When Tl4AgNp3O12 (Im-3m) is calculated with DFT-r2SCAN, the magnetic moment is 0.00 μB per formula unit. We ran DFT-r2SCAN on B1 calcium polonide and found that its magnetic moment is 0.00 μB per formula unit. When Cr3Hf2ZrN6 (Amm2) is calculated with DFT-r2SCAN (remark: another spin order may be lower), the magnetic moment is 8.36 μB per formula unit. When triclinic SnAgNa2Cl8 (P-1) is calculated with r2SCAN+rVV10, the magnetic moment is 0.00 μB per formula unit. We ran r2SCAN+U on monoclinic VCa2O3 (C2/m) and found that its magnetic moment is 0.00 μB per formula unit. We ran DFT-r2SCAN on hexagonal AlSr2SbO6 (P63mc) and found that its magnetic moment is 0.00 μB per formula unit. When HfMnFe6Al4 (C2/m) is calculated with rVV10 (remark: another spin order may be lower), the magnetic moment is 3.88 μB per formula unit. We ran DFT-r2SCAN on LiZn2InO4 (Pc) and found that its magnetic moment is 0.00 μB per formula unit.